First-principles data

Crystal  Space group  Theory  Result
NiNbAl<sub>2</sub>  P4/mmm, no. 123  OFR2  cell volume 56.80 Å³; number of formula units Z 1
AlGaO3  Cm  PBEsol  cell volume 200.1 Å³; number of atoms in the cell 20
IrPt<sub>2</sub>Zn  P4/mmm, no. 123  LDA  cell volume 56.00 Å³; number of formula units Z 1
Sc4Zr2Cu8Be12Zn3  I4/mmm  r2SCAN  cell volume (58 atoms) 723.3 Å³; volume per atom 12.47 Å³
Ca<sub>2</sub>AgCuS<sub>4</sub>  C2/m, no. 12  r2SCAN  cell volume 335.8 Å³; number of atoms in the cell 16
PtPd<sub>2</sub>  Cmcm, no. 63  WC  cell volume 177.2 Å³; number of formula units Z 4; volume per atom 14.77 Å³
CrB-type ZrPt  -  PBE0  cell volume 151.7 Å³; number of formula units Z 4
AgBC4N4  P-43m  PET-OMat-S (machine-learned potential)  cell volume 191.6 Å³; number of formula units Z 1; volume per atom 19.16 Å³
Fe4CoNiB4  C2/m  HSE03  cell volume (Z = 2) 183.6 Å³
LiBGeO4  I-4  PBEsol+D3(BJ)  cell volume 139.7 Å³; number of atoms in the cell 14
CsRbGa2O4  I-4  MACE-MPA-0 (machine-learned potential)  cell volume 284.2 Å³; number of formula units Z 2; volume per atom 17.76 Å³
Al4C  R-3m  SevenNet-l3i5 (machine-learned potential)  cell volume (hexagonal axes, Z = 9) 892.3 Å³; volume per atom 19.83 Å³
NbW<sub>4</sub>  R-3m, no. 166  PBE  cell volume (hexagonal axes) 246.2 Å³; number of formula units Z 3; volume per atom 16.42 Å³
UIrSn  P-62m, no. 189  PBE  cell volume 191.5 Å³; number of atoms in the cell 9
Ti<sub>5</sub>NiSb<sub>3</sub>  P6<sub>3</sub>/mcm, no. 193  r2SCAN  cell volume (Z = 2) 312.1 Å³
Cs<sub>3</sub>AcO<sub>3</sub>  Imma, no. 74  r2SCAN+rVV10  cell volume 758.8 Å³; number of formula units Z 4
La<sub>12</sub>Ni<sub>6</sub>P  Im-3, no. 204  r2SCAN  cell volume 1036 Å³; number of atoms in the cell 38
Ga2Al2AsSb3  Cm  vdW-DF-cx  cell volume 449.4 Å³; number of atoms in the cell 16; volume per atom 28.09 Å³
GaSbO<sub>4</sub>  P-42<sub>1</sub>m, no. 113  HSE06  cell volume (Z = 2) 128.8 Å³
MgMn<sub>3</sub>Ni<sub>4</sub>  Im-3m, no. 229  r2SCAN  cell volume 201.4 Å³; number of atoms in the cell 16; volume per atom 12.59 Å³
MoNi<sub>5</sub>  Cmmm, no. 65  EAM (force field)  cell volume 137.7 Å³; number of formula units Z 2
URhSn  P-62m, no. 189  r2SCAN  cell volume 192.0 Å³; number of atoms in the cell 9
ZrVO<sub>4</sub>  Pc, no. 7  PBEsol  cell volume (Z = 2) 126.1 Å³; volume per atom 10.51 Å³
Ba<sub>8</sub>Sb<sub>3</sub>As  Amm2, no. 38  GAM  cell volume 1091 Å³; number of formula units Z 2; volume per atom 45.45 Å³
Ba<sub>2</sub>YF<sub>7</sub>  Pnma, no. 62  r2SCAN  cell volume 795.6 Å³; number of atoms in the cell 40
ScOBr  Pmmn, no. 59  vdW-DF3-opt2  cell volume 120.5 Å³; number of atoms in the cell 6
In<sub>3</sub>AlNSb<sub>3</sub>  Amm2, no. 38  PET-MAD-S 1.6 (machine-learned potential)  cell volume 447.8 Å³; number of formula units Z 2
Ta<sub>2</sub>V<sub>3</sub>Al  R-3m, no. 166  PBEsol  cell volume (hexagonal axes, Z = 3) 265.8 Å³
Tl<sub>6</sub>WO<sub>12</sub>  R-3, no. 148  PBEsol  cell volume (hexagonal axes) 776.5 Å³; number of formula units Z 3; volume per atom 13.62 Å³
LiAsSe<sub>2</sub>  Pc, no. 7  r2SCAN+rVV10  cell volume 174.2 Å³; number of formula units Z 2; volume per atom 21.78 Å³
CoAg  Cmmm, no. 65  EAM (force field)  cell volume 228.4 Å³; number of atoms in the cell 16
CaMgFe<sub>4</sub>O<sub>6</sub>  C2/m, no. 12  PBEsol  cell volume (24 atoms) 241.9 Å³